Calculated properties

Task: estimate the r²SCAN result for LaP2 (space group P21/c).
Answer: formation energy -1.26 eV/atom

Q: What does GGA-PBEsol give for tetragonal Fe₄Cd₃Ge (space group P4/mmm)?
A: The formation energy is 0.26 eV/atom.

Q: What does r2SCAN+rVV10 give for rhombohedral K₄Np₃HfS₈ (space group R3̄m)?
A: The formation energy is -1.87 eV/atom.

Task: estimate the r²SCAN result for hexagonal Ni₇Ge (space group P6̄m2).
Answer: elastic constant (C11) 336 GPa, elastic constant (C12) 136 GPa, elastic constant (C13) 149 GPa, elastic constant (C33) 331 GPa and elastic constant (C44) 60.2 GPa